DFT results

Fe₄Co₃ intermetallic (R3̄m, No. 166) was studied in r²SCAN, where its plasma energy ħω_p equals 6.50 eV, its root-mean-square Fermi velocity equals 6.68 ×10⁵ m/s, its ρ0 × λ equals 10.1 ×10⁻¹⁶ Ω m², its lowest free-carrier plasma energy equals 6.30 eV, its largest intraband plasma frequency equals 6.59 eV and its ρ0λ along the best axis equals 9.58 ×10⁻¹⁶ Ω m².

the tantalum rhenium silicide Ta₉Re₂Si₁₆ (P1, No. 1) (two widely spaced dopants) was studied in PET-OMAD-S (machine-learned potential), where its defect–defect interaction energy (negative if attractive) equals -0.119 eV.

Within HSE06 with spin–orbit coupling, electrons in Zn2TiF8 (C2/m) (remark: The electrons are so heavy that they may hop rather than move in bands, which the calculation assumes) is found to have a thermopower at 600 K for a doping level of 1e+18 cm⁻³ of -799 μV/K, a thermopower at 600 K for a doping level of 1e+19 cm⁻³ of -601 μV/K, a thermopower at 600 K for a doping level of 1e+20 cm⁻³ of -403 μV/K and a thermopower at 600 K for a doping level of 1e+21 cm⁻³ of -209 μV/K.

Within PET-OMAD-S (machine-learned potential), the titanium molybdenum aluminum carbide TiMo₂AlC₂ (P6₃/mmc, No. 194) is found to have a lowest zone-center optical phonon frequency (negative if imaginary) of 67.28 cm-1.

Sr2GeAsN (P21/m) was studied in r²SCAN shifted to the HSE06 gap, where its index of refraction at 589 nm for light polarized 11° from the c-axis equals 3.05, its refractive index at 589 nm for light polarized at 29° to a equals 3.89 and its refractive index n along [010] at λ = 589 nm equals 4.16.

Within r²SCAN, the manganese nickel germanide MnNi₁₄Ge (P4/mmm, No. 123) is found to have a 3d-projected local density of states at the Fermi level per eV per manganese atom of 0.32, a 3d-projected local density of states at the Fermi level per eV per nickel atom of 1.18, a 4s-projected local density of states at the Fermi level per eV per germanium atom of 0.059 and a 4p-projected local density of states at the Fermi level per eV per germanium atom of 0.27.

Within r²SCAN, Zr₂ZnAl intermetallic (Cmmm, No. 65) is found to have a density of states at the Fermi energy of 0.69 per eV per atom.

the hafnium molybdenum nitride Hf₂Mo₂N (Fd3̄m, No. 227) was studied in r²SCAN, where its mean atomic volume equals 15 Å³/atom.